Within r2SCAN with HSE06 band edges, a missing As atom (v(As)) in ordered GaAs0.25P0.75 (space group #215) (remark: further charges may be stable) is found to have an E(+/3+) - E_VBM of 0.07 eV, an E_CBM - E(+/3+) of 1.87 eV, an E(-/+) - E_VBM of 0.86 eV, an E_CBM - E(-/+) of 1.08 eV, an E(3-/-) - E_VBM of 1.86 eV and an E_CBM - E(3-/-) of 0.08 eV.

Antisite Sc on the Ba sublattice (Sc(Ba)) in barium scandium oxide (Ba3Sc4O9) (space group #166) (Wyckoff 6c, x = 0, y = 0, z = 0.42, in the chemical potential limit that most favors the defect) was studied in r2SCAN with HSE06 band edges, where its midgap formation energy equals -0.01 eV.